DFT results

According to BEEF-vdW, Sn2PtTi6 (space group P-62m) has a unit cell volume of 165.1 Å³ and a number of formula units Z of 1.
At the r2SCAN-L level, Au2ScMg (space group Fm-3m) shows a unit cell volume (16 atoms) of 297.3 Å³ and a volume per atom of 18.58 Å³.
According to DFT (PBE), Li4GeS2O2 (space group Cmcm) has a unit cell volume of 514.8 Å³ and a number of formula units Z of 4.
At the MACE-MPA-0 (machine-learned potential) level, Cs2PdSe2 (space group Pbam) shows a unit cell volume (10 atoms) of 339.3 Å³.